First-principles data

Formula, Space group, Functional, Wavelength (dip in reflectance) [nm], Reflectance (dip in reflectance) [%]
Y3Mg2RhIr2Sn, Amm2, r2SCAN meta-GGA, 560, 50
AuZnIn4, P4/mmm, r2SCAN meta-GGA, 430, 76
BaPdP, P2_13, r2SCAN meta-GGA, 480, 33